{"formula": "ZrICl2", "sg": "Cmcm", "xc": "r2SCAN+rVV10", "unit cell volume [Å³]": 503.5, "number of formula units Z": 4}
{"formula": "Sc4Ir7Si6", "sg": "Im-3m", "xc": "r2SCAN", "unit cell volume [Å³]": 516.1, "number of atoms in the cell": 34}
{"formula": "rutile NiF2", "xc": "MACE-MPA-0 (machine-learned potential)", "unit cell volume (6 atoms) [Å³]": 68.00}
{"formula": "V4Ir4Zn3Cu", "sg": "I4mm", "xc": "PBEsol", "unit cell volume (24 atoms) [Å³]": 317.6}
{"formula": "MgBePb2As4", "sg": "I-4", "xc": "SevenNet-l3i5 (machine-learned potential)", "unit cell volume [Å³]": 431.3, "number of formula units Z": 2, "volume per atom [Å³]": 26.96}
{"formula": "Ta3Pt3Cu4", "sg": "P3m1", "xc": "EAM (force field)", "unit cell volume [Å³]": 140.9, "number of atoms in the cell": 10}
{"formula": "Co2MnSn", "sg": "Fm-3m", "xc": "r2SCAN", "unit cell volume [Å³]": 210.7, "number of formula units Z": 4}
{"formula": "AuAlTe2", "sg": "I-42d", "xc": "r2SCAN", "unit cell volume (16 atoms) [Å³]": 479.4, "volume per atom [Å³]": 29.96}
{"formula": "La6BiSe5", "sg": "C2/m", "xc": "r2SCAN+rVV10", "unit cell volume (Z = 2) [Å³]": 706.8}
{"formula": "Fe7Ga3", "sg": "C2/m", "xc": "r2SCAN", "unit cell volume (Z = 2) [Å³]": 247.4}
{"formula": "CrRuTe3", "sg": "C2/m", "xc": "r2SCAN+rVV10", "unit cell volume (Z = 4) [Å³]": 462.8}
{"formula": "RbLiCl2", "sg": "P3_121", "xc": "PBE0", "unit cell volume [Å³]": 357.6, "number of formula units Z": 3}
{"formula": "Li2Tl(CO3)(PO4)", "sg": "P2_1/m", "xc": "r2SCAN", "unit cell volume [Å³]": 290.6, "number of atoms in the cell": 24}
{"formula": "HfGe4SiN8", "sg": "R3m", "xc": "PET-OMat-S (machine-learned potential)", "unit cell volume (hexagonal axes) [Å³]": 443.6, "number of atoms in the cell": 42, "volume per atom [Å³]": 10.56}
{"formula": "MgMo(OH)6", "sg": "P1", "xc": "r2SCAN+U+rVV10", "unit cell volume (Z = 1) [Å³]": 108.9}
{"formula": "Sr5Pt2Sn", "sg": "I4/mcm", "xc": "r2SCAN", "unit cell volume [Å³]": 1045, "number of atoms in the cell": 32}